First-principles data

crystal & symmetry & method & computed band gap [eV] & experiment \\
\hline
Hf2TeS3 & C2/m & HSE06 hybrid DFT & 0.54 & - \\
Nb$_{3}$S$_{4}$ & P6$_{3}$/m & HSE06 hybrid DFT & 0.00 & band gap = 0 eV (a metal, no gap) \\